Task: estimate the r²SCAN + SOC result for KTl2CeOF5 (#107).
Answer: valence-band spin splitting 0.00 meV and energy separation of the spin-split conduction bands 13 meV

Q: What does HSE06 give for Na2Be2F7 (C2/m)?
A: The calculated band-gap energy is 2.87 eV.

Q: What does r2SCAN give for Rb2KAlF6 (#225)?
A: The E_form is -3.44 eV/atom.

Q: What does r²SCAN with HSE06 band edges give for a K_Ba center in double perovskite Ba2TmNbO6 (in the growth that favours it most)?
A: The ΔHf (EF = E_VBM + Eg/2) is -0.40 eV.

Task: estimate the r2SCAN result for Sr2PtRuO6 (#12).
Answer: bulk/shear modulus ratio 2.75, longitudinal sound velocity 5.29 km/s, S-wave velocity VS 2.62 km/s, mean sound velocity vm 2.94 km/s, TD 367 K and minimum phonon thermal conductivity 1.0 W/mK

Task: estimate the r2SCAN result for Ca2GaRhO5 (#36).
Answer: isochoric specific heat capacity (298 K) 0.526 J/(g K)

Task: estimate the r²SCAN+U+rVV10 result for KCuMnCl5 (#15).
Answer: avg. spin mag. moment per Mn (own + induced) 4 μB

Task: estimate the r2SCAN result for ordered Ba0.5Sr0.5ZnGa (#164).
Answer: E_form -0.39 eV/atom

Q: What does r²SCAN+rVV10 with HSE06 band edges give for a vertical HfSe2/PtSSe heterostructure of monolayers (remark: this method failed a lab check: barrier for holes)?
A: The valence band discontinuity ΔEv (positive if higher in the bottom layer) is -0.152 eV.

Experiment gives As2S3 (phase not stated) a smallest direct gap of 2.9 eV (single crystal, optical absorption and reflectivity).
Q: What does HSE06 give for As2S3 (#144)?
A: The calculated min. direct gap is 2.42 eV.

Task: estimate the r2SCAN result for Ca2Pd3AuGa4 (#115).
Answer: average QTAIM charge of Ca 1.45 e, average QTAIM charge of Pd -0.97 e, average QTAIM charge of Au -0.96 e and average QTAIM charge of Ga 0.24 e

Task: estimate the r2SCAN result for Ti2Ag (#139).
Answer: mean on-site force constant Φii of Ti 142 N/m and mean on-site force constant Φii of Ag 76 N/m